Computed values

Q: What does r2SCAN+U give for Cs₄UBr₇ (C2/m)?
A: The volume of the conventional unit cell is 1103 Å³ and the number of atoms in the cell is 24.

Task: estimate the DFT (LDA) result for Sc₄C₂SbP (P6̄m2).
Answer: cell volume 127.5 Å³ and number of formula units Z 1

Q: What does DFT (r2SCAN) give for SiGe7 (Pmm2)?
A: The unit cell volume is 179.6 Å³ and the number of atoms in the cell is 8.

Q: What does PET-OMat (a learned potential that was trained on PBE), at its own relaxed structure and not DFT's give for C15 LuFe2 (Fd-3m)?
A: The cell volume (24 atoms) is 362.6 Å³.

Task: estimate the PET-OMat-S (machine-learned potential) result for IrCo₂PtSi₄ (Pmmm).
Answer: unit cell volume 100.2 Å³ and number of formula units Z 1

Task: estimate the DFT (r2SCAN) result for Sr₂CuIn₃ (Cm).
Answer: unit cell volume 329.5 Å³ and number of atoms in the cell 12

Q: What does DFT (r2SCAN) give for Ti₃MoSi₂ (Cmmm)?
A: The volume of the conventional unit cell (Z = 2) is 178.8 Å³ and the volume per atom is 14.90 Å³.

Task: estimate the SevenNet-l3i5 (machine-learned potential) result for Ir₅Ni (Cmmm).
Answer: volume of the conventional unit cell 168.1 Å³ and number of formula units Z 2

Q: What does DFT-PBEsol give for CuPt-ordered InAlP₂ (R3m)?
A: The unit-cell volume (hexagonal axes) is 273.8 Å³ and the number of atoms in the cell is 12.

Task: estimate the LDA+U result for MgPdO₃ (R3̄).
Answer: unit cell volume (hexagonal axes) 307.9 Å³ and number of formula units Z 6

Q: What does PET-MAD-S 1.6 (machine-learned potential) give for Hf₃WC₄ (Pm3̄m)?
A: The conventional cell volume is 93.98 Å³ and the number of atoms in the cell is 8.

Task: estimate the PET-OMat-S (machine-learned potential) result for FeAlO₃ (R32).
Answer: unit cell volume (hexagonal axes) 289.2 Å³ and number of atoms in the cell 30

Q: What does MACE-MPA-0 (machine-learned potential) give for Sr₃Ca₃As₄P₂ (P6̄2m)?
A: The unit cell volume (12 atoms) is 333.8 Å³.

Task: estimate the r2SCAN+D3(BJ) result for Xe (P6₃/mmc).
Answer: conventional cell volume 122.5 Å³, number of atoms in the cell 2 and volume per atom 61.23 Å³

Task: estimate the DFT-PBEsol result for PdB (I4₁/amd).
Answer: volume of the conventional unit cell (16 atoms) 162.5 Å³

Q: What does DFT (r2SCAN) give for Y2TiSiO7 (P21)?
A: The volume of the conventional unit cell (Z = 2) is 302.3 Å³.